DFT results

Formula & Space group & Method & Result \\
\hline
cubic RhAgCdSi & F$\bar{4}$3m & r2SCAN meta-GGA & cell volume 251.8 Å³; number of formula units Z 4 \\
tetragonal RhCu$_2$Ga & P4/mmm & DFT-LDA & cell volume (Z = 1) 48.86 Å³ \\
monoclinic PbZn$_3$S$_2$Se$_2$ & Pm & DFT-LDA & cell volume 182.7 Å³; number of atoms in the cell 8 \\
orthorhombic Cu$_2$HfO$_4$ & Imma & r2SCAN meta-GGA & cell volume (28 atoms) 321.2 Å³; volume per atom 11.47 Å³ \\
trigonal CsErMnBr$_6$ & P312 & r²SCAN+U+rVV10 & cell volume (9 atoms) 344.1 Å³; volume per atom 38.23 Å³ \\
Hf4GeSe9 & R-3m & r²SCAN+rVV10 & cell volume (hexagonal axes) 2160 Å³; number of formula units Z 6 \\
orthorhombic K$_2$CuVSe$_4$ & Fddd & PET-OMat-S (machine-learned potential) & cell volume 1823 Å³; number of formula units Z 8 \\
tetragonal TaVN & P4/nmm & PET-OMAD-S (machine-learned potential) & cell volume 68.00 Å³; number of formula units Z 2; volume per atom 11.33 Å³ \\